First-principles data

Calculations on BeZnSeTe (I-4m2) with r²SCAN+D3(BJ) yield a conventional cell volume of 712.9 Å³ and a number of formula units Z of 8.